| Formula | Symmetry | Functional | Remark | Result |
|---|---|---|---|---|
| AuV13Mo14O77 | R3 | r²SCAN+rVV10 | - | unit-cell volume (hexagonal axes) 4328 Å³; number of atoms in the cell 315; volume per atom 13.74 Å³ |
| BiXeI3 | R3m | r²SCAN+rVV10 | - | volume of the conventional unit cell (hexagonal axes, 15 atoms) 707.0 Å³ |
| LaMn₂ | Fd3̄m | LDA | not the ground state | volume of the unit cell (Z = 8) 379.9 Å³ |
| anatase TiO₂ | - | rigid-ion Morse (force field) | - | volume of the unit cell (12 atoms) 137.0 Å³ |
| YFeOSe₂ | C2/m | r2SCAN | doubtful | unit cell volume 349.8 Å³; number of formula units Z 4 |
| LiSrSb | P6̄2m | LDA | - | unit cell volume (9 atoms) 237.0 Å³ |
| Co₂RhSi | Pnma | r2SCAN | - | volume of the conventional unit cell 189.1 Å³; number of atoms in the cell 16 |
| Cu₂MoO₄ | Fddd | r²SCAN+U+rVV10 | - | volume of the conventional unit cell 889.8 Å³; number of formula units Z 8; volume per atom 15.89 Å³ |
| LiPbOI | C2/m | MACE-MPA-0 (machine-learned potential) | - | unit cell volume (Z = 4) 431.7 Å³ |
| C15 Au₂Bi | - | r²SCAN+D3(BJ) | - | cell volume V (24 atoms) 508.0 Å³ |
| Hg₅SSe₄ | R3m | SCAN | - | unit-cell volume (hexagonal axes) 852.6 Å³; number of formula units Z 3 |
| LaSc3S6 | Imm2 | r2SCAN | - | cell volume V 448.8 Å³; number of formula units Z 2 |
| FrMnBr₃ | P6₃/mmc | PBEsol | not the ground state | volume of the conventional unit cell 322.6 Å³; number of formula units Z 2 |
| Ba₃MnPu₂O₉ | P321 | r²SCAN+U | - | volume of the unit cell 232.9 Å³; number of formula units Z 1 |
| KRbMn₂F₆ | Fm3̄m | PBE | - | volume of the conventional unit cell 619.2 Å³; number of formula units Z 4 |
| Nb2Cr2CN | P4mm | r2SCAN | - | unit cell volume 67.73 Å³; number of atoms in the cell 6 |
| Al₃TaO₇ | C222₁ | LDA | - | conventional cell volume 428.6 Å³; number of formula units Z 4; volume per atom 9.741 Å³ |
| eta-TiNi3 | P63/mmc | PBE+D3 | - | volume of the conventional unit cell 181.1 Å³; number of atoms in the cell 16 |
| Cs₂PdCl₅ | I4/mmm | r²SCAN+rVV10 | - | unit cell volume 1023 Å³; number of formula units Z 4; volume per atom 31.97 Å³ |
| C₁₀H₁₈ | P2₁/c | r²SCAN+D3(BJ) | - | unit cell volume (56 atoms) 407.0 Å³; volume per atom 7.268 Å³ |
| Cd₅SeTe₄ | Cm | PET-OMAD-S (machine-learned potential) | - | cell volume V 659.6 Å³; number of formula units Z 2 |
| ZnAlF₅ | C2/c | r2SCAN | - | unit cell volume (Z = 4) 314.7 Å³ |
| MnCoB₂ | Pmc2₁ | r2SCAN | - | unit cell volume (Z = 2) 64.16 Å³ |
| Ge₂SbGaTe₅ | P3m1 | LDA | - | unit cell volume 243.3 Å³; number of atoms in the cell 9 |
| Zr₂VN₃ | Immm | MACE-MPA-0 (machine-learned potential) | - | unit-cell volume (Z = 2) 135.4 Å³ |
| Ag₂Au₃In₅ | Pm | PET-MAD-S 1.6 (machine-learned potential) | - | unit cell volume (Z = 1) 217.3 Å³ |
| Ti2VMoN2 | Imm2 | PBEsol | - | conventional cell volume (Z = 2) 140.2 Å³ |
| delafossite LaCuO2 | R-3m | HSE06 | - | unit cell volume (hexagonal axes) 216.8 Å³; number of formula units Z 3; volume per atom 18.07 Å³ |
| Ge7C | P-43m | GFN1-xTB (tight binding) | - | cell volume V 170.1 Å³; number of formula units Z 1 |
| Sc₁₆Co₂₄Ir₇As | C2/m | r2SCAN | - | conventional cell volume 1381 Å³; number of atoms in the cell 96 |
| Mo₂₄AuSi₇ | Im3̄ | r2SCAN | - | unit-cell volume 942.7 Å³; number of atoms in the cell 64; volume per atom 14.73 Å³ |
| TiAl₂ | P4/mmm | r2SCAN | - | volume of the conventional unit cell (12 atoms) 188.5 Å³ |